Calculated properties

Ti4Au2SiC2 [P63/mmc, hexagonal] by GGA-PBEsol -> net moment 0.00 μB per formula unit
Zn2GeTe4 [I-4] by HSEsol -> net moment 0.00 μB per formula unit
InNb2O6 [C2/m] by r²SCAN -> net moment 0.00 μB per formula unit
PdPtNi8 [P4/m] by HSE (remark: doubtful: it relaxed to a cell whose proportions differ from the given one's by over 8%; another spin order may be lower) -> net moment 7.44 μB per formula unit
Lu2Mn12P7 [P-6, hexagonal] by r²SCAN -> net moment 0.00 μB per formula unit
Cr2OSI2 [Pmm2, orthorhombic] by DFT-LDA (remark: another spin order may be lower) -> net moment 6.0 μB per formula unit
RaPbW2O8 [C2] by r²SCAN -> net moment 0.00 μB per formula unit
ferric oxide (Fe2O3) [P-1, triclinic] by r²SCAN -> net moment 0.00 μB per formula unit
phosphorus oxynitride (PON) [I212121, orthorhombic] by HSE -> net moment 0.00 μB per formula unit
Sr4RuO6 [R-3c, rhombohedral] by optB88-vdW (remark: other calculations of this phase find no net moment) -> net moment 1.99 μB per formula unit
BaGaSn [P63mc, hexagonal] by r²SCAN -> net moment 0.00 μB per formula unit
MoW2Co [Ama2] by r2SCAN+rVV10 (remark: another spin order may be lower) -> net moment 2.23 μB per formula unit
La4Cu6MnS10 [P-1, triclinic] by vdW-DF-cx -> net moment 5.00 μB per formula unit
BaSr2O3 [P-3m1, trigonal] by r2SCANh -> net moment 0.00 μB per formula unit
yttrium zirconate (Y2Zr2O7) [Ama2, orthorhombic] by r²SCAN -> net moment 0.00 μB per formula unit
K2TlAgF4 [P4/mmm, tetragonal] by r²SCAN -> net moment 0.00 μB per formula unit
Na2YbNb2O7 [Imm2, orthorhombic] by r²SCAN -> net moment 0.25 μB per formula unit
KNbWO6 [Ima2, orthorhombic] by r²SCAN -> net moment 0.00 μB per formula unit
MgFeSiO4 [Pnma] by r2SCAN+U -> net moment 0.00 μB per formula unit
ZrIrGa2 [Cmcm] by r²SCAN -> net moment 0.00 μB per formula unit
SrCaInN [P4/nmm] by r2SCAN+rVV10 -> net moment 0.00 μB per formula unit
titanium trihydride (TiH3) [P63/mmc, hexagonal] by r²SCAN -> net moment 0.00 μB per formula unit
Mg5MnPt6 [Immm, orthorhombic] by r²SCAN (remark: not the ground state) -> net moment 4.56 μB per formula unit
FeOsO4 [P-421m, tetragonal] by r²SCAN -> net moment 0.00 μB per formula unit
MnFePd3Co3 [P2/m, monoclinic] by GGA-PBEsol (remark: another spin order may be lower) -> net moment 12.29 μB per formula unit
K2BaNpTe4 [P2/m, monoclinic] by r2SCAN+rVV10 -> net moment 0.00 μB per formula unit
Cu2TiO3 [C2/m] by r2SCAN+U -> net moment 0.00 μB per formula unit
AgGa7Se8 [P-3m1, trigonal] by r2SCAN+rVV10 -> net moment 0.00 μB per formula unit
CuCr2Se4 [Fd-3m, cubic] by r²SCAN -> net moment 5.26 μB per formula unit
Mo3O8F2 [P1, triclinic] by r²SCAN -> net moment 0.00 μB per formula unit
CsWO2F3 [Imma] by r²SCAN -> net moment 0.00 μB per formula unit
BaAmO2 [R-3m, rhombohedral] by r²SCAN -> net moment 0.00 μB per formula unit